Calculated properties

WGeO4 (P213, cubic) by r2SCAN+rVV10 -> unit-cell volume 359.6 Å³, number of atoms in the cell 24
ordered Sr0.5Ba0.5O2 (C2/m, monoclinic) by MACE-MPA-0 (machine-learned potential) -> unit-cell volume (12 atoms) 193.2 Å³
Mg2SnGeO6 (R3) by AM05 -> unit-cell volume (hexagonal axes) 320.1 Å³, number of formula units Z 3
Fe3B7O13I (R3c) by r2SCAN+U -> unit-cell volume (hexagonal axes) 1384 Å³, number of atoms in the cell 144
silver phosphide (Ag3P11) (Cm, monoclinic) by PET-OMat-S (machine-learned potential) -> unit-cell volume (Z = 2) 582.7 Å³
Rh2Pd7 intermetallic (P-31m, trigonal) by PET-MAD-S 1.6 (machine-learned potential) -> unit-cell volume (9 atoms) 131.3 Å³
cesium lead oxide (Cs2PbO2) (P-1, triclinic) by r2SCAN+rVV10 -> unit-cell volume (Z = 4) 552.3 Å³, volume per atom 27.62 Å³
strontium lutetium osmium hydride (SrLuOsH7) (P3m1, trigonal) by r2SCAN -> unit-cell volume 110.8 Å³, number of atoms in the cell 10, volume per atom 11.08 Å³